Th<sub>3</sub>Bi<sub>2</sub>N<sub>2</sub> (space group C2/m) by derived from the RPA on the volume (on r2SCAN's orbitals) → RPA-calculated Th mass loading per unit volume 6.55 g/cm3